DFT results

Task: estimate the PBEsol, harmonic, at constant volume result for hcp Au (space group P63/mmc).
Answer: PBEsol harmonic phonon heat capacity CV at 298 K 24.5 J/(mol K)
Experiment gives Au (Fm-3m) a heat capacity of 25.4 J/(mol K) (bulk).

Q: What does PBEsol, harmonic, at constant volume give for ordered HgTe₀.₂₅Se₀.₅S₀.₂₅ (space group I4̄2m)?
A: The PBEsol harmonic phonon heat capacity CV at 298 K is 48.4 J/(mol K).